Simulation summary

cubic AuAgZn₂ [Fm3̄m] | PBEsol | lattice constant a: 6.242 angstrom | D_calc: 11.89 g/cm3 | average nearest-neighbor distance ⟨dNN⟩: 2.703 angstrom; vs expt.: a = 6.294 Å (L2_1 Cu2MnAl type, slow cooled to room temperature)
monoclinic Mn₃Fe₂O₈ [C2/m] | r2SCAN | net magnetization: 0.0 μB/atom
CaPd3In2 [P6mm] | r2SCAN | r2SCAN resistivity of a square wire of width 8 nm at room temperature: 10.1 uOhm cm
tetragonal Rb₂CaSnPo₄ [I4̄2m], temperature: 300 | PET-MAD, anharmonic (SCPH), on a structure that the potential relaxed and DFT didn't | static ω_min in the supercell (SCPH, ML potential, T = 300 K): -7 cm-1 | static ω of the softest cell-doubling phonon (T = 300 K, SCPH, ML potential): -7 cm-1 | lowest static optical phonon frequency at Γ, if that mode is polar (SCPH, ML potential, 300 K): 31 cm-1 | σ^A (300 K, SCPH, MLIP, incl. zero-point motion): 0.29 | SCPH phonon free energy at room temperature using a machine learning interatomic potential: -89.7 meV per atom | lattice anharmonicity σ at room temperature (SCPH with a machine-learned force field, zero-point effects omitted): 0.28
trigonal Er₂LuHg₆ [P3̄m1] | r2SCAN | formation energy from the elements: -0.4 eV/atom
orthorhombic Ti₅NiBSi₂ [Amm2] | PBEsol | formation energy from the elements: -0.7 eV/atom
CuP2O6 [I4122] | PBEsol | calculated E_gap: 1.0 eV
monoclinic W₂Ta₂Ge₃Si₅ [Pm] | SevenNet-0 (machine-learned potential) | lowest optical-branch frequency at the BZ center (negative for an imaginary mode): 63.24 cm-1
RbCrVF6 [Imma] | r2SCAN | maximum local magnetic moment: 2.59 Bohr magnetons | saturation magnetization: 0.51 T | Fermi-level spin polarization magnitude: 100 % | energy of the lowest non-ferromagnetic order relative to the ferromagnetic state: 10 meV per magnetic atom
Al4PAsSb2 [I-42m] | LDA | me*: 0.15 m₀
zinc telluride | LDA | bulk modulus: 56 GPa; vs expt.: bulk modulus = 51 GPa (zincblende)
monoclinic MoBrF₂ [C2/m] | r²SCAN+rVV10 | volume per atom: 19 Å³ per atom
hexagonal SrBeGeO₄ [P6₃] | HSE06 | calculated E_gap: 5.5 eV
rhombohedral SrCu₄P₂ [R3̄m] | r2SCAN | D_calc: 6.13 g/cm3 | energy relative to the most stable decomposition products: 12 meV per atom | E_coh: 3.91 eV/atom | density of states at the Fermi level: 0.23 per eV per atom
Li2O [Fm-3m] | PBEsol | me*: 0.51 m₀
L10 PtZn | PBEsol with the coupling to phonons | γ: 1.18 mJ/(mol K²)